Computed values

Compound & Space group & Method & Isochoric specific heat capacity (298 K) [J/g·K] \\
\hline
ordered ZnSn$_{0.5}$Si$_{0.5}$As$_2$ & I$\bar{4}$2m & r2SCAN & 0.319 \\
Lu1 Te2 Tl1 & R$\bar{3}$m & r²SCAN+rVV10 & 0.155 \\
Ag3 O4 P1 & C2/c & r2SCAN & 0.364 \\
Ba3 O3 S4 V2 & P6$_3$ & r2SCAN & 0.375 \\
Cr1 F6 Li2 & P2$_1$/c & r²SCAN+U & 0.996 \\
Ca2SiS4 & Pnma & r2SCAN & 0.645 \\
LiCl·H$_2$O & Cmcm & r2SCAN & 1.33 \\
Cu1 O7 Si2 Sr2 & P$\bar{4}$2$_1$m & r2SCAN & 0.529 \\